r2SCAN meta-GGA run on Hf₂Ti₄Al₃C₃ in #15 finished: energy above hull (E_hull) = 0.0 meV atom⁻¹, cohesive energy Ec = 6.23 eV per atom, density of states at the Fermi level = 0.35 per eV per atom, γ_bare = 9.8 mJ/(mol K²), calculated density = 6.35 g/cm³, ΔEf with SOC = -0.803 eV per atom
r2SCAN meta-GGA run on WMo₃ in #10 finished: energy above hull (E_hull) = 4 meV atom⁻¹, cohesive energy Ec = 6.21 eV per atom, density of states at the Fermi level = 0.51 per eV per atom, γ_bare = 4.76 mJ/(mol K²), calculated density = 12.46 g/cm³, ΔEf with SOC = 0.005 eV per atom
r2SCAN meta-GGA run on Mg₃Rh₂Si₃ in #62 finished: energy above hull (E_hull) = 86 meV atom⁻¹, cohesive energy Ec = 4.26 eV per atom, density of states at the Fermi level = 0.39 per eV per atom, γ_bare = 7.28 mJ/(mol K²), calculated density = 4.53 g/cm³
r²SCAN+rVV10 run on AgCuSn₂Se₄ in #42 finished: energy above hull (E_hull) = 103 meV atom⁻¹, cohesive energy Ec = 3.40 eV per atom, density of states at the Fermi level = 0.19 per eV per atom, γ_bare = 3.52 mJ/(mol K²), calculated density = 5.96 g/cm³, ΔEf with SOC = -0.262 eV per atom
r2SCAN meta-GGA run on Nb₂Pt in #136 finished: energy above hull (E_hull) = 4 meV atom⁻¹, cohesive energy Ec = 6.72 eV per atom, density of states at the Fermi level = 0.93 per eV per atom, γ_bare = 6.60 mJ/(mol K²), calculated density = 12.41 g/cm³, ΔEf with SOC = -0.543 eV per atom
r²SCAN+rVV10 run on Hf₄Co₂Bi₅ in #10 finished: energy above hull (E_hull) = 143 meV atom⁻¹, cohesive energy Ec = 4.65 eV per atom, density of states at the Fermi level = 0.45 per eV per atom, γ_bare = 11.6 mJ/(mol K²), calculated density = 10.55 g/cm³, ΔEf with SOC = -0.141 eV per atom
r2SCAN meta-GGA run on Zr5RuSb2 in I4/mcm finished: energy above hull (E_hull) = 74 meV atom⁻¹, cohesive energy Ec = 5.64 eV per atom, density of states at the Fermi level = 0.96 per eV per atom, γ_bare = 18.00 mJ/(mol K²), calculated density = 7.66 g/cm³, ΔEf with SOC = -0.665 eV per atom
r2SCAN meta-GGA run on Sc₆SiTe₃S₂ in #12 finished: energy above hull (E_hull) = 22 meV atom⁻¹, cohesive energy Ec = 4.99 eV per atom, density of states at the Fermi level = 0.47 per eV per atom, γ_bare = 13.2 mJ/(mol K²), calculated density = 4.70 g/cm³, ΔEf with SOC = -1.518 eV per atom
r2SCAN meta-GGA run on Hf2Nb4C3P3 in C2/c finished: energy above hull (E_hull) = 18 meV atom⁻¹, cohesive energy Ec = 6.98 eV per atom, density of states at the Fermi level = 0.25 per eV per atom, γ_bare = 7.2 mJ/(mol K²), calculated density = 8.43 g/cm³, ΔEf with SOC = -1.022 eV per atom
r2SCAN meta-GGA run on Ag₁₄ZnIn in #38 finished: energy above hull (E_hull) = 16 meV atom⁻¹, cohesive energy Ec = 2.76 eV per atom, density of states at the Fermi level = 0.31 per eV per atom, γ_bare = 11.7 mJ/(mol K²), calculated density = 10.09 g/cm³
r2SCAN meta-GGA run on Y13Co2 in P-1 finished: energy above hull (E_hull) = 57 meV atom⁻¹, cohesive energy Ec = 4.17 eV per atom, density of states at the Fermi level = 1.02 per eV per atom, γ_bare = 36.2 mJ/(mol K²), calculated density = 4.61 g/cm³
r2SCAN meta-GGA run on Ca₂AgSn₈ in #123 finished: energy above hull (E_hull) = 122 meV atom⁻¹, cohesive energy Ec = 3.19 eV per atom, density of states at the Fermi level = 0.46 per eV per atom, γ_bare = 12.0 mJ/(mol K²), calculated density = 6.46 g/cm³, ΔEf with SOC = -0.180 eV per atom
r2SCAN meta-GGA run on YGaGe in #9 finished: energy above hull (E_hull) = 19 meV atom⁻¹, cohesive energy Ec = 4.33 eV per atom, density of states at the Fermi level = 0.11 per eV per atom, γ_bare = 0.75 mJ/(mol K²), calculated density = 6.17 g/cm³
r2SCAN meta-GGA run on Y3Pd2Sn3 in Cmcm finished: energy above hull (E_hull) = 7 meV atom⁻¹, cohesive energy Ec = 4.74 eV per atom, density of states at the Fermi level = 0.31 per eV per atom, γ_bare = 5.84 mJ/(mol K²), calculated density = 7.37 g/cm³, ΔEf with SOC = -0.948 eV per atom
r2SCAN meta-GGA run on Zr₂TiNb in #123 finished: energy above hull (E_hull) = 98 meV atom⁻¹, cohesive energy Ec = 5.53 eV per atom, density of states at the Fermi level = 1.34 per eV per atom, γ_bare = 12.64 mJ/(mol K²), calculated density = 6.44 g/cm³
r2SCAN meta-GGA run on Y₅Se₂S₅ in #12 finished: energy above hull (E_hull) = 24 meV atom⁻¹, cohesive energy Ec = 5.68 eV per atom, density of states at the Fermi level = 0.12 per eV per atom, γ_bare = 3.5 mJ/(mol K²), calculated density = 4.43 g/cm³
r2SCAN meta-GGA run on NiPd₁₂Au₆ in #148 finished: energy above hull (E_hull) = 20 meV atom⁻¹, cohesive energy Ec = 3.97 eV per atom, density of states at the Fermi level = 0.73 per eV per atom, γ_bare = 32.7 mJ/(mol K²), calculated density = 14.11 g/cm³, ΔEf with SOC = -0.063 eV per atom
r2SCAN meta-GGA run on Ir₄Ga₈B in #142 finished: energy above hull (E_hull) = 0.0 meV atom⁻¹, cohesive energy Ec = 4.92 eV per atom, density of states at the Fermi level = 0.29 per eV per atom, γ_bare = 9.0 mJ/(mol K²), calculated density = 11.57 g/cm³, ΔEf with SOC = -0.487 eV per atom
r2SCAN meta-GGA run on Ca₂RhCu in #38 finished: energy above hull (E_hull) = 44 meV atom⁻¹, cohesive energy Ec = 3.64 eV per atom, density of states at the Fermi level = 0.37 per eV per atom, γ_bare = 3.44 mJ/(mol K²), calculated density = 4.49 g/cm³
r2SCAN meta-GGA run on Cu₂GaSe₃ in #9 finished: energy above hull (E_hull) = 0.0 meV atom⁻¹, cohesive energy Ec = 3.50 eV per atom, density of states at the Fermi level = 0.47 per eV per atom, γ_bare = 6.72 mJ/(mol K²), calculated density = 5.64 g/cm³
r2SCAN meta-GGA run on ZrAgZn in P63/mmc finished: energy above hull (E_hull) = 41 meV atom⁻¹, cohesive energy Ec = 3.53 eV per atom, density of states at the Fermi level = 0.46 per eV per atom, γ_bare = 3.27 mJ/(mol K²), calculated density = 8.31 g/cm³
r²SCAN+rVV10 run on Ba₅Sb₅As₂ in #12 finished: energy above hull (E_hull) = 113 meV atom⁻¹, cohesive energy Ec = 3.61 eV per atom, density of states at the Fermi level = 0.39 per eV per atom, γ_bare = 11.0 mJ/(mol K²), calculated density = 5.67 g/cm³, ΔEf with SOC = -1.007 eV per atom
r2SCAN meta-GGA run on Sc2HfZn5 in I4/mmm finished: energy above hull (E_hull) = 78 meV atom⁻¹, cohesive energy Ec = 3.01 eV per atom, density of states at the Fermi level = 0.44 per eV per atom, γ_bare = 8.32 mJ/(mol K²), calculated density = 7.30 g/cm³, ΔEf with SOC = -0.287 eV per atom
r2SCAN meta-GGA run on Zr₂InGa in #123 finished: energy above hull (E_hull) = 59 meV atom⁻¹, cohesive energy Ec = 4.67 eV per atom, density of states at the Fermi level = 0.57 per eV per atom, γ_bare = 5.40 mJ/(mol K²), calculated density = 7.51 g/cm³